Simulation summary

compound & symmetry & system & method & remark & result \\
\hline
monoclinic lanthanum oxyorthosilicate & - & point defect Laᵢ & r2SCAN with HSE06 band edges & - & trap level Et − Ev (0/2-) 5.41 eV; trap depth Ec − Et (0/2-) 0.83 eV \\
2H-tungsten disulphide & - & point defect Va_S & r2SCAN+rVV10 with HSE06 band edges & - & trap level Et − Ev (0/-) 1.16 eV; trap depth Ec − Et (0/-) 0.42 eV \\
Ba₃SrTi₄O₁₂ & I4mm, #107 & point defect Va_O, Wyckoff 8c, x = 0.25, y = 0.25, z = 0.48 & DD-RSH-CAM & further charges may be stable; By its imaginary polar vibration the perfect crystal would distort at 0 K, and these numbers are for the undistorted form & trap level Et − Ev (2+/+) 3.54 eV \\
silver gallium telluride & I-42d, #122 & point defect Gaᵢ & r2SCAN+rVV10 with HSE06 band edges & - & trap level Et − Ev (+/0) 1.24 eV; trap depth Ec − Et (+/0) 0.01 eV \\
sinoite (disilicon dinitride oxide) & - & point defect F_O & DD-RSH-CAM & further charges may be stable & trap level Et − Ev (+/-) 5.23 eV; trap depth Ec − Et (+/-) 2.90 eV \\
B1 barium telluride & - & point defect F_Te & DD-RSH-CAM & - & trap level Et − Ev (+/0) 2.72 eV; trap depth Ec − Et (+/0) 0.04 eV \\
Au₃ScO₆ & P-1, #2 & point defect Va_O, Wyckoff position 2i (0.32, 0.65, 0.67) & DD-RSH-CAM & - & trap level Et − Ev (0/-) 2.45 eV; trap depth Ec − Et (0/-) 0.91 eV \\
bytízite (Cu₃SbSe₃) & - & point defect Te_Sb & HSE06 & - & trap level Et − Ev (+/-) 0.40 eV; trap depth Ec − Et (+/-) 0.92 eV \\
MgCdTe₂ & P-4m2, #115 & point defect Pr_Cd & HSE06 & 4f levels left out & trap level Et − Ev (+/0) 2.34 eV; trap depth Ec − Et (+/0) 0.03 eV; trap level Et − Ev (0/-) 2.34 eV; trap depth Ec − Et (0/-) 0.02 eV \\
Bi₂Si₃O₉ & P6₃/m, #176 & point defect N_O, Wyckoff position 12i (0.08, 0.66, 0.61) & HSE06 & - & trap level Et − Ev (+/0) 0.67 eV; trap depth Ec − Et (+/0) 4.41 eV; trap level Et − Ev (0/-) 1.86 eV; trap depth Ec − Et (0/-) 3.23 eV \\
Ca₃Al₂As₄ & C2/c, #15 & point defect Va_As, at (0.15, 0.09, 0.94), Wyckoff 8f & DD-RSH-CAM & further charges may be stable & trap level Et − Ev (3+/+) 0.01 eV; trap depth Ec − Et (3+/+) 1.86 eV; trap level Et − Ev (+/0) 1.15 eV; trap depth Ec − Et (+/0) 0.71 eV; trap level Et − Ev (0/-) 1.35 eV; trap depth Ec − Et (0/-) 0.52 eV \\
silver selenite & P2₁/c, #14 & point defect Va_Ag, 4e Wyckoff site, (x, y, z) = (0.22, 0.75, 0.1) & r2SCAN with HSE06 band edges & further charges may be stable & trap level Et − Ev (0/-) 0.84 eV; trap depth Ec − Et (0/-) 2.51 eV \\
Ag2BiO3 & Pnn2 & Ag vacancy, site 4c at 0.03 0.25 0 & HSE06 & - & trap level Et − Ev (0/-) 0.04 eV; trap depth Ec − Et (0/-) 1.55 eV \\
Tb₃Cu₃Sb₄ & I-43d, #220 & point defect Zr_Tb & DD-RSH-CAM & further charges may be stable; 4f levels left out & trap level Et − Ev (+/0) 0.36 eV; trap depth Ec − Et (+/0) 0.00 eV \\
Ga3AlP4 & I-42m & interstitial P & r2SCAN with HSE06 band edges & - & trap level Et − Ev (+/0) 1.12 eV; trap depth Ec − Et (+/0) 1.17 eV; trap level Et − Ev (0/-) 1.30 eV; trap depth Ec − Et (0/-) 0.99 eV \\
digold trioxide & Fdd2, #43 & point defect Auᵢ & HSE06 & - & trap level Et − Ev (2+/+) 0.38 eV; trap depth Ec − Et (2+/+) 2.14 eV \\
InAl₃As₄ & P-43m, #215 & point defect Mg_In & r2SCAN with HSE06 band edges & - & trap level Et − Ev (0/-) 0.09 eV; trap depth Ec − Et (0/-) 2.09 eV \\
Mg2SiO4 & P-3m1 & interstitial Si & r2SCAN with HSE06 band edges & further charges may be stable & trap level Et − Ev (+/0) 5.18 eV; trap depth Ec − Et (+/0) 1.48 eV \\
trigonal Te & P3121 & F on Te's site & r2SCAN+rVV10 with HSE06 band edges & - & trap level Et − Ev (+/0) 0.14 eV; trap depth Ec − Et (+/0) 0.47 eV; trap level Et − Ev (0/-) 0.20 eV; trap depth Ec − Et (0/-) 0.40 eV \\
stannite CuZn₂InSe₄ & - & point defect Mg_Cu & r2SCAN with HSE06 band edges & - & trap level Et − Ev (+/0) 1.42 eV; trap depth Ec − Et (+/0) 0.01 eV \\
cubic silicon nitride & - & point defect Hᵢ & HSE06 & - & trap level Et − Ev (+/-) 2.95 eV; trap depth Ec − Et (+/-) 1.80 eV \\
BaLa₂PtO₅ & P4/mbm, #127 & point defect Zr_La & r2SCAN with HSE06 band edges & further charges may be stable & trap level Et − Ev (+/-) 2.74 eV; trap depth Ec − Et (+/-) 0.93 eV; trap level Et − Ev (-/3-) 2.87 eV; trap depth Ec − Et (-/3-) 0.80 eV \\
HgZnTe2 & P-4m2 & La on Hg's site & DD-RSH-CAM & - & trap level Et − Ev (+/0) 1.26 eV; trap depth Ec − Et (+/0) 0.00 eV \\
wurtzite AlN & P63mc & Mg on Al's site next to Mg on Al's site & PBE0 & - & trap level Et − Ev (+/0) 0.40 eV; trap level Et − Ev (0/-) 0.88 eV; trap level Et − Ev (-/2-) 1.96 eV \\
monoclinic HfO2 & P21/c & In on Hf's site next to Si on Hf's site & PBE0 & some electrons of In_Hf–Si_Hf(-2) may be the host's own; some electrons of In_Hf–Si_Hf(-3) may be the host's own & trap level Et − Ev (2-/3-) 5.69 eV \\
KNbS2 & P63/mmc & Nb vacancy & HSE06 & further charges may be stable & trap level Et − Ev (0/-) 0.23 eV; trap depth Ec − Et (0/-) 1.06 eV; trap level Et − Ev (-/2-) 0.90 eV; trap depth Ec − Et (-/2-) 0.38 eV \\
RbGaCr₂O₈ & C2/m, #12 & point defect Va_Cr & r2SCAN with HSE06 band edges & - & trap level Et − Ev (2+/+) 1.05 eV; trap depth Ec − Et (2+/+) 2.72 eV; trap level Et − Ev (+/0) 2.85 eV; trap depth Ec − Et (+/0) 0.92 eV; trap level Et − Ev (0/-) 3.34 eV; trap depth Ec − Et (0/-) 0.42 eV \\
glassy O-In-Ga-Zn (14.3 at.% In, 14.3 at.% Ga and 14.3 at.% Zn, balance O) & - & Ga-site Ni (Ni_Ga), mean over sites & HSE06 & this method failed its lab check; a learned potential made the glass & trap level Et − Ev (0/-) 1.64 eV; trap depth Ec − Et (0/-) 1.05 eV \\
Cu₂Al₂SeS₃ & C2, #5 & point defect Va_Se & r2SCAN with HSE06 band edges & - & trap level Et − Ev (2+/0) 0.70 eV; trap depth Ec − Et (2+/0) 2.15 eV; trap level Et − Ev (0/-) 1.99 eV; trap depth Ec − Et (0/-) 0.86 eV; trap level Et − Ev (-/2-) 2.66 eV; trap depth Ec − Et (-/2-) 0.19 eV \\
stannite-type CZGS & - & point defect Li_Zn & r2SCAN with HSE06 band edges & - & trap level Et − Ev (0/-) 0.09 eV; trap depth Ec − Et (0/-) 1.55 eV \\
Hg₄BeSe₅ & I-4, #82 & point defect Va_Be & HSE06 & further charges may be stable & trap level Et − Ev (2+/0) 0.26 eV; trap depth Ec − Et (2+/0) 0.36 eV; trap level Et − Ev (0/2-) 0.48 eV; trap depth Ec − Et (0/2-) 0.14 eV \\
orthorhombic ruthenium sesquisilicide & - & point defect As_Si, Wyckoff position 8d at (0.13, 0.4, 0.4) & r2SCAN with HSE06 band edges & further charges may be stable & trap level Et − Ev (+/0) 1.09 eV; trap depth Ec − Et (+/0) 0.01 eV \\